Crystal  Space group  Theory  Remark  Net magnetic moment per formula unit [μB]
CdMn2TiO6  R3  PBEsol+SOC  -  8.00
Cu4WO5 (copper tungsten oxide)  P42nm  DFT-r2SCAN  -  0.00
TiTe (titanium(II) telluride)  Pnma  DFT-r2SCAN  -  0.00
HfFePd6 intermetallic  P4/mmm  PBEsol+SOC  -  4.39
Mn3ZnC (manganese zinc carbide)  Pm-3m  DFT-PBEsol  -  5.55
Ca3La2Ag3TiF18  P1  PBE0  -  1.00
Cs4BiCu6SbF22  P1  r2SCAN+U  the magnetic order is undecided  2.00
LaMnAsSe  Pmmn  DFT-r2SCAN  -  0.00
FeNbSe2  P21/c  r2SCAN+rVV10  -  0.00
K2LiMnH6  P-3m1  DFT-r2SCAN  -  2.0
β-sodium ferrite  -  DFT-r2SCAN  in its own antiferromagnetic order  0.00
Nb3TeBr4Cl3  P3m1  r2SCAN+rVV10  -  0.00
Hg4ZnTeSe4  I-4m2  r2SCAN+rVV10  -  0.00
Ba2Sr3CaSi2O10  Cmmm  DFT-HSE06  -  0.00
Li3CoO4 (lithium cobalt oxide)  Cmmm  LAK  not the ground state  2.0
Zr2VS4Te2  Cm  HSE06+D3(BJ)  another spin order may be lower  1.66